DFT results

## La4PtTeSe2 [P2/m]
r2SCAN+rVV10 results
bare Drude plasma energy: 2.49 eV
lowest bare plasma energy over all polarisations: 1.82 eV
energy of the lowest plasmon mode: 11.24 eV
total solar absorptance of an opaque surface: 61 %
T_lum (film thickness 10 nm): 72 %
width of the hyperbolic frequency range: 0.00 eV

## Bi2CdO2Se2 [No. 137]
strained cells' stresses (r2SCAN+rVV10) results
longitudinal (P-wave) modulus fed into AMSET: 117 GPa

## Ti2Ir3Pt3 [Pmmm]
DFT (r2SCAN) results
electronic density of states N(E_F) with SO coupling: 0.43 per eV per atom
cohesive energy with SOC: 6.33 eV/atom

## epsilon-CW2, dilute Ir solute
DFT (r2SCAN) results
remark: it replaces W; with a chemical potential of 0.0 eV for the replaced atom
enthalpy of dissolution of the solute from its elemental form: 1.10 eV

## CrFeSi2 [No. 225]
DFT (PBEsol) results
remark: doubtful
G_Hill: 52.68 GPa
Hill-averaged Young's modulus: 146.0 GPa
Poisson's ratio (Voigt–Reuss–Hill average): 0.386
longitudinal acoustic velocity (polycrystalline average): 6.729 km s⁻¹
aggregate shear-wave velocity V_S: 2.904 km s⁻¹
elastic Debye temperature θ_D: 440.6 K

## I4/mmm TiH2(101) on R-3m Ba2PCl(0001)
r2SCAN+rVV10 results
remark: this method failed a lab check: work of separation
W_sep: 0.390 J/m^2

## Al5Rh [No. 51]
DFT (r2SCAN) results
imaginary part of the interband dielectric function at 3 eV: 15
imaginary part of the interband dielectric function at 5 eV: 6.1

## Ag2InSc3 [No. 123]
DFT (r2SCAN) results
stiffness matrix element C33: 105.8 GPa
stiffness matrix element C44: 55.32 GPa
Poisson's ratio (Voigt–Reuss–Hill average): 0.307
longitudinal acoustic velocity (polycrystalline average): 4.630 km s⁻¹
aggregate shear-wave velocity V_S: 2.444 km s⁻¹
elastic Debye temperature θ_D: 295.7 K